Calculated properties

crystal	space group	system	functional	remark	result
TaC	P-62m	-	PBEsol	-	density of states within about 0.2 eV of the Fermi level 0.598 states/eV per atom
Ti4Ni2O	Fd-3m	sulfur-on-oxygen substitution (SO), 1 in 4	r2SCAN	-	substitution energy 3.96 eV
C4H4I2CdN2	C2/c	-	rVV10	-	mean electron mass 1.67 electron masses
Au2Ga2S3Se	C2	-	GAM	-	lowest optical phonon at the zone centre (negative if imaginary) 44.94 cm⁻¹
RbTiBr3	P-1	(010) slab, RbBr termination above 2 Br	r2SCAN+U+rVV10	-	tensile surface stress averaged over directions 0.0 N/m
Rb2Co(H2P2O7)2·2H2O	P-1	-	r2SCAN+U shifted to the HSE06 gap	-	onset of direct absorption at 1 per μm 6.34 eV; calculated onset above band gap 1.19 eV; onset of direct absorption at 10 per μm 8.32 eV; direct absorption at 589 nm 0.00 per μm; efficiency of an ideal solar cell 0.5 μm thick by direct absorption 0.0 %
MnCoSi2	P4/mmm	-	LDA	-	density of states within about 0.4 eV of the Fermi level 0.388 states/eV per atom
Ba6ON2F3	C2/m	-	r2SCAN	-	field gradient Vzz (O) 0.49 ×10²¹ V/m²; field gradient's asymmetry (O) 0.31; quadrupole coupling size (O) 0.304 MHz; highest NQR line (O) 0.090 MHz; field gradient Vzz (N) 0.42 ×10²¹ V/m²; field gradient's asymmetry (N) 0.00
Fe3GaSi2	P6/mmm	neutral Ga-on-Si antisite, 36-atom cell	PBEsol+DMFT	-	largest lasting moment of a d shell in the paramagnet 1.095 μB; largest instantaneous moment of a d shell 1.947 μB
BaTaO3	Pm-3m	-	r2SCAN	-	density 8.88 g/cm³; energy above competing phases 40 meV/atom; cohesive energy 6.85 eV/atom; states at Fermi level 0.23 per eV per atom
Bi2Pt2AuTe4	P-3m1	-	r2SCAN+D4	-	exfoliation energy 32.9 meV/Å²; exfoliation energy without the dispersion term 13.0 meV/Å²
BaAgCmTe3	Cmcm	-	r2SCAN+rVV10	-	hole mass (along a) 0.51 m_e; hole mass (along c) 0.53 m_e; hole mass (along b) 0.95 m_e
YAgSn2Se4	P2/m	-	r2SCAN+rVV10	-	energy above hull 87 meV/atom; cohesive energy 4.02 eV/atom; density 6.12 g/cm³; formation energy with spin-orbit coupling -0.860 eV/atom
Cs3W2Cl9	P63/mmc	(10-11) slab, Cl termination above Cs	r2SCAN+U+rVV10	-	outer atoms move out from slab middle (Cl) -0.03 Å
ScRh4Ga3	R-3m	(10-10) slab, 6.2 Å film	optB88-vdW	-	density of states within about 0.2 eV of the Fermi level 0.491 states/eV per atom
zinc-blende SiGe	-	phosphorus-arsenic pair (PGe–AsSi), an ordered alloy	r2SCAN	As_Si–P_Ge can rearrange into a lower defect	transition level above valence band (+1/0) 0.37 eV